First-principles data

Compound, Space group, Theory, Result
LaCe₂Rh₂Pd₂Si₄, Immm, DFT (r2SCAN), states at the Fermi level per eV per atom of its element (La 5d) 0.76; states at the Fermi level per eV per atom of its element (La 4f) 0.069; states at the Fermi level per eV per atom of its element (Ce 5d) 0.77; states at the Fermi level per eV per atom of its element (Ce 4f) 0.89; states at the Fermi level per eV per atom of its element (Rh 4d) 0.29; states at the Fermi level per eV per atom of its element (Pd 4d) 0.19
Mg₂RuAl₃, P6₃/mmc, DFT (r2SCAN), states at the Fermi level per eV per atom of its element (Ru 4d) 1.09; states at the Fermi level per eV per atom of its element (Al 3p) 0.56
Sr₄PtAu, P4/mmm, DFT (r2SCAN), states at the Fermi level per eV per atom of its element (Sr 4d) 0.63; states at the Fermi level per eV per atom of its element (Pt 5d) 0.061; states at the Fermi level per eV per atom of its element (Au 5d) 0.023
Yb₃Ge₅, P6̄2m, DFT (r2SCAN), states at the Fermi level per eV per atom of its element (Yb 5d) 0.29; states at the Fermi level per eV per atom of its element (Yb 4f) 1.11; states at the Fermi level per eV per atom of its element (Ge 4s) 0.023; states at the Fermi level per eV per atom of its element (Ge 4p) 0.21
Cu₆Au₃Zn, P2₁/m, DFT (r2SCAN), states at the Fermi level per eV per atom of its element (Cu 3d) 0.095; states at the Fermi level per eV per atom of its element (Au 5d) 0.075; states at the Fermi level per eV per atom of its element (Zn 3d) 0.007